{"compound": "Ti2InN", "space_group": "C2/m", "method": "HSE06", "unit cell volume [Å³]": 113.0, "number of atoms in the cell": 8}
{"compound": "MgHfH4", "space_group": "R-3m", "method": "r2SCAN", "unit cell volume (hexagonal axes) [Å³]": 349.2, "number of atoms in the cell": 36}
{"compound": "NaLiSi4N6", "space_group": "Cm", "method": "PBE", "unit cell volume [Å³]": 249.7, "number of formula units Z": 2}
{"compound": "LaPd2Ga2", "space_group": "P4/nmm", "method": "r2SCAN", "unit cell volume (Z = 2) [Å³]": 196.2, "volume per atom [Å³]": 19.62}
{"compound": "InTe", "space_group": "Immm", "method": "PET-OMAD-S (machine-learned potential)", "unit cell volume [Å³]": 231.7, "number of formula units Z": 4}
{"compound": "KSrPdAg", "space_group": "Amm2", "method": "SevenNet-l3i5 (machine-learned potential)", "unit cell volume [Å³]": 253.0, "number of atoms in the cell": 8}
{"compound": "Rh2GaSi2", "space_group": "C2/m", "method": "PET-MAD-S 1.6 (machine-learned potential)", "unit cell volume (Z = 2) [Å³]": 145.5}
{"compound": "HfTiMoPt", "space_group": "P4mm", "method": "PBEsol", "unit cell volume [Å³]": 65.88, "number of atoms in the cell": 4}
{"compound": "Cu3Sc2InO6", "space_group": "C2/m", "method": "HSE06", "unit cell volume (24 atoms) [Å³]": 315.0}
{"compound": "Li4MgGeO4", "space_group": "C2/m", "method": "PBEsol", "unit cell volume [Å³]": 185.9, "number of atoms in the cell": 20}
{"compound": "LuSe3", "space_group": "P4/nmm", "method": "r2SCAN+rVV10", "unit cell volume [Å³]": 182.6, "number of formula units Z": 2, "volume per atom [Å³]": 22.83}
{"compound": "FeB", "space_group": "Cmcm", "method": "LDA", "unit cell volume (8 atoms) [Å³]": 60.59}
{"compound": "Ga6N2P3As", "space_group": "P3m1", "method": "HISS", "unit cell volume (12 atoms) [Å³]": 206.9}
{"compound": "Nb3Al3C", "space_group": "Fd-3m", "method": "r2SCAN", "unit cell volume [Å³]": 1641, "number of atoms in the cell": 112, "volume per atom [Å³]": 14.65}
{"compound": "fcc Al", "method": "SevenNet-0 (machine-learned potential)", "unit cell volume (4 atoms) [Å³]": 65.83}
{"compound": "CaLiBi", "space_group": "P6_3/mmc", "method": "rev-vdW-DF2", "unit cell volume [Å³]": 159.0, "number of formula units Z": 2}
{"compound": "wurtzite InN", "method": "r2SCAN", "unit cell volume (Z = 2) [Å³]": 62.55}
{"compound": "tetragonal PtS", "method": "PBEsol", "unit cell volume [Å³]": 73.06, "number of formula units Z": 2}
{"compound": "KBaRu4Ge4", "space_group": "F222", "method": "r2SCAN", "unit cell volume [Å³]": 854.0, "number of formula units Z": 4, "volume per atom [Å³]": 21.35}
{"compound": "FeScTaO5", "space_group": "Cc", "method": "r2SCAN+U", "unit cell volume (32 atoms) [Å³]": 363.8}
{"compound": "NbNiPd", "space_group": "I4mm", "method": "HSE06", "unit cell volume (6 atoms) [Å³]": 86.22, "volume per atom [Å³]": 14.37}
{"compound": "ScCoFeGe2", "space_group": "I-4m2", "method": "PBEsol", "unit cell volume [Å³]": 144.6, "number of formula units Z": 2, "volume per atom [Å³]": 14.46}
{"compound": "La2Ni2SnSiAs2", "space_group": "P4mm", "method": "WC", "unit cell volume [Å³]": 168.9, "number of formula units Z": 1}
{"compound": "Li4TaNb3O12", "space_group": "R3", "method": "r2SCAN", "unit cell volume (hexagonal axes, 60 atoms) [Å³]": 633.6}